At the r2SCAN+U level, SrFeAlO$_4$ (I-4) shows an average iron spin moment with its induced spin polarisation included of 5 μ_B.
According to DFT-HSE06, Li$_2$Ba$_2$AsBi (P-6m2) (on the lattice of Li2Ba2SbBi) has a calculated band gap of 1.19 eV.